Calculated properties

Sc2Pd2Au (P4/mbm); DFT (r2SCAN); intensity reflection coefficient at 450 nm: 44 %; intensity reflection coefficient at 550 nm: 43 %; intensity reflection coefficient at 633 nm: 49 %; intensity reflection coefficient at 650 nm: 49 %
YScAg2 (P4/mmm); DFT (r2SCAN); intensity reflection coefficient at 450 nm: 34 %; intensity reflection coefficient at 550 nm: 40 %; intensity reflection coefficient at 633 nm: 51 %; intensity reflection coefficient at 650 nm: 53 %
Cu2SbTe2 (P63/mmc); r2SCAN+rVV10; intensity reflection coefficient at 450 nm: 68 %; intensity reflection coefficient at 550 nm: 65 %; intensity reflection coefficient at 633 nm: 65 %; intensity reflection coefficient at 650 nm: 66 %
Ti2Co2RhIrSi2 (P-4m2); DFT (r2SCAN); intensity reflection coefficient at 450 nm: 53 %; intensity reflection coefficient at 550 nm: 46 %; intensity reflection coefficient at 633 nm: 47 %; intensity reflection coefficient at 650 nm: 47 %
Nb2VRh9 (P4/mmm); DFT (r2SCAN); intensity reflection coefficient at 450 nm: 70 %; intensity reflection coefficient at 550 nm: 68 %; intensity reflection coefficient at 633 nm: 66 %; intensity reflection coefficient at 650 nm: 67 %
La2Pt3AuSi4 (P-4m2); DFT (r2SCAN); intensity reflection coefficient at 450 nm: 41 %; intensity reflection coefficient at 550 nm: 44 %; intensity reflection coefficient at 633 nm: 45 %; intensity reflection coefficient at 650 nm: 45 %
Y6Pd2Zn (Immm); DFT (r2SCAN); intensity reflection coefficient at 450 nm: 53 %; intensity reflection coefficient at 550 nm: 56 %; intensity reflection coefficient at 633 nm: 56 %; intensity reflection coefficient at 650 nm: 56 %
MgPt2In (Pmm2); DFT (r2SCAN); intensity reflection coefficient at 450 nm: 53 %; intensity reflection coefficient at 550 nm: 61 %; intensity reflection coefficient at 633 nm: 61 %; intensity reflection coefficient at 650 nm: 61 %
D8m pentavanadium trisilicide; DFT (r2SCAN); intensity reflection coefficient at 450 nm: 53 %; intensity reflection coefficient at 550 nm: 55 %; intensity reflection coefficient at 633 nm: 56 %; intensity reflection coefficient at 650 nm: 57 %
Ca3Au4In2Ga2 (P-3m1); DFT (r2SCAN); intensity reflection coefficient at 450 nm: 62 %; intensity reflection coefficient at 550 nm: 58 %; intensity reflection coefficient at 633 nm: 53 %; intensity reflection coefficient at 650 nm: 54 %
Sc2Pt4AlSi (Amm2); DFT (r2SCAN); intensity reflection coefficient at 450 nm: 48 %; intensity reflection coefficient at 550 nm: 48 %; intensity reflection coefficient at 633 nm: 49 %; intensity reflection coefficient at 650 nm: 49 %
La5IrS4 (I4/mmm); r2SCAN+rVV10; intensity reflection coefficient at 450 nm: 29 %; intensity reflection coefficient at 550 nm: 26 %; intensity reflection coefficient at 633 nm: 27 %; intensity reflection coefficient at 650 nm: 30 %
CrFe2 (I4/mmm); DFT (r2SCAN); intensity reflection coefficient at 450 nm: 55 %; intensity reflection coefficient at 550 nm: 53 %; intensity reflection coefficient at 633 nm: 52 %; intensity reflection coefficient at 650 nm: 52 %
ScMg2Zn6 (P6/mmm); DFT (r2SCAN); intensity reflection coefficient at 450 nm: 63 %; intensity reflection coefficient at 550 nm: 70 %; intensity reflection coefficient at 633 nm: 76 %; intensity reflection coefficient at 650 nm: 76 %
CaNi2P2 (P4/nmm); DFT (r2SCAN); intensity reflection coefficient at 450 nm: 34 %; intensity reflection coefficient at 550 nm: 47 %; intensity reflection coefficient at 633 nm: 56 %; intensity reflection coefficient at 650 nm: 57 %
Sc3RhPd2 (P4/mmm); DFT (r2SCAN); intensity reflection coefficient at 450 nm: 25 %; intensity reflection coefficient at 550 nm: 43 %; intensity reflection coefficient at 633 nm: 53 %; intensity reflection coefficient at 650 nm: 55 %
Mg2Pd6Te (P-62m); DFT (r2SCAN); intensity reflection coefficient at 450 nm: 48 %; intensity reflection coefficient at 550 nm: 62 %; intensity reflection coefficient at 633 nm: 66 %; intensity reflection coefficient at 650 nm: 66 %
CaYCu4 (Immm); DFT (r2SCAN); intensity reflection coefficient at 450 nm: 51 %; intensity reflection coefficient at 550 nm: 56 %; intensity reflection coefficient at 633 nm: 71 %; intensity reflection coefficient at 650 nm: 71 %
Au2PbBi (Amm2); DFT (r2SCAN); intensity reflection coefficient at 450 nm: 64 %; intensity reflection coefficient at 550 nm: 67 %; intensity reflection coefficient at 633 nm: 72 %; intensity reflection coefficient at 650 nm: 73 %
CaPd4Zn2Al (R-3m); DFT (r2SCAN); intensity reflection coefficient at 450 nm: 49 %; intensity reflection coefficient at 550 nm: 61 %; intensity reflection coefficient at 633 nm: 66 %; intensity reflection coefficient at 650 nm: 67 %
LaPtAl4Ge2 (R-3m); DFT (r2SCAN); intensity reflection coefficient at 450 nm: 48 %; intensity reflection coefficient at 550 nm: 51 %; intensity reflection coefficient at 633 nm: 54 %; intensity reflection coefficient at 650 nm: 53 %
CrMnRuGe (F-43m); DFT (r2SCAN); intensity reflection coefficient at 450 nm: 45 %; intensity reflection coefficient at 550 nm: 48 %; intensity reflection coefficient at 633 nm: 48 %; intensity reflection coefficient at 650 nm: 48 %
Sc3ZrPt2 (Pmc21); DFT (r2SCAN); intensity reflection coefficient at 450 nm: 41 %; intensity reflection coefficient at 550 nm: 48 %; intensity reflection coefficient at 633 nm: 51 %; intensity reflection coefficient at 650 nm: 51 %
NiRh3Zn4 (P4/mmm); DFT (r2SCAN); intensity reflection coefficient at 450 nm: 51 %; intensity reflection coefficient at 550 nm: 52 %; intensity reflection coefficient at 633 nm: 55 %; intensity reflection coefficient at 650 nm: 55 %